First-principles data

According to HSE, the (010) surface of SrLaMgTaO6 [Pc] (ending in 2 O over SrMgTaO, from the bulk band edges) has a surface ionization energy of 7.42 eV.